Computed values

At the GGA-PBEsol level, MoWFe₂Pt₄ [P4/mmm, #123] (1 + 1 superlattice) (remark: doubtful: the k-mesh, or the interpolation on it, may be too coarse) shows a magnetocrystalline anisotropy (positive for an easy axis) of 0.273 meV/atom and a magnetocrystalline anisotropy per volume (positive for an easy axis) of 3.076 MJ/m³.